Computed values

r2SCAN gives SrSi2O5 (Cmce) a phonon entropy at 50 K of 4.8 J/(mol K), a phonon entropy at 100 K of 22.4 J/(mol K), a phonon entropy at 200 K of 66.4 J/(mol K), a phonon entropy at 298 K of 111.2 J/(mol K), a phonon entropy at 600 K of 219.2 J/(mol K) and a phonon entropy at 1000 K of 312.0 J/(mol K).

r2SCAN+U gives GdTi2O5 (Pbam) a phonon entropy at 50 K of 8.8 J/(mol K), a phonon entropy at 100 K of 35.2 J/(mol K), a phonon entropy at 200 K of 97.6 J/(mol K), a phonon entropy at 298 K of 152.0 J/(mol K), a phonon entropy at 600 K of 272.0 J/(mol K) and a phonon entropy at 1000 K of 368.8 J/(mol K).